Computed values

Crystal & Symmetry & Method & Remark & Result \\
\hline
BaLaAu2Sn2 & P-3m1 & r2SCAN & - & volume of the conventional unit cell (Z = 1) 173.4 Å³ \\
orthorhombic intermetallic CuAu & No. 51 & r2SCAN & - & volume of the conventional unit cell 58.16 Å³; number of formula units Z 2 \\
monoclinic Ta$_3$Ge$_2$Si$_4$ & No. 5 & PET-OMat-S (machine-learned potential) & - & volume of the conventional unit cell 274.9 Å³; number of atoms in the cell 18 \\
orthorhombic intermetallic MnCo & No. 51 & PBEsol & - & volume of the conventional unit cell 39.98 Å³; number of formula units Z 2 \\
tetragonal intermetallic CaZrRh$_2$ & No. 123 & r2SCAN & - & volume of the conventional unit cell (4 atoms) 75.44 Å³; volume per atom 18.86 Å³ \\
CaMgGe & Pnma & r2SCAN & - & volume of the conventional unit cell (12 atoms) 277.3 Å³ \\
monoclinic Mg$_4$MnTe$_4$Se & No. 8 & HSE06 & - & volume of the conventional unit cell 638.2 Å³; number of formula units Z 2; volume per atom 31.91 Å³ \\
orthorhombic TaMo$_2$CN$_2$ & No. 38 & r2SCAN & - & volume of the conventional unit cell 125.2 Å³; number of atoms in the cell 12 \\
hexagonal CdAl$_2$SiO$_6$ & No. 187 & SevenNet-l3i5 (machine-learned potential) & doubtful: it relaxed to a cell whose proportions differ from the given one's by over 8% & volume of the conventional unit cell (10 atoms) 122.9 Å³; volume per atom 12.29 Å³ \\
Ba2CdBi2 & Cmc21 & r2SCAN & - & volume of the conventional unit cell 805.8 Å³; number of formula units Z 4; volume per atom 40.29 Å³ \\
rhombohedral Cs$_3$Mn$_2$Cl$_8$ (cesium manganese chloride) & No. 166 & r2SCAN+U+rVV10 & - & volume of the conventional unit cell (hexagonal axes, Z = 3) 1249 Å³ \\
rhombohedral NiAg$_2$Mn$_2$O$_6$ (nickel silver manganese oxide) & No. 146 & PET-OMat-S+D3(BJ) (machine-learned potential) & - & volume of the conventional unit cell (hexagonal axes, 33 atoms) 382.9 Å³ \\
Ti5CO2N2 & R-3m & r2SCAN & - & volume of the conventional unit cell (hexagonal axes) 292.5 Å³; number of atoms in the cell 30; volume per atom 9.750 Å³ \\
rhombohedral Cd$_4$HgSe$_2$Te$_3$ & No. 160 & r2SCAN & - & volume of the conventional unit cell (hexagonal axes) 981.9 Å³; number of formula units Z 3 \\
trigonal Hf$_3$Ti$_2$Se$_7$Te$_3$ & No. 156 & rev-vdW-DF2 & - & volume of the conventional unit cell 375.4 Å³; number of formula units Z 1 \\
rhombohedral La$_2$NiTe (lanthanum nickel telluride) & No. 166 & r2SCAN & - & volume of the conventional unit cell (hexagonal axes, 12 atoms) 359.0 Å³ \\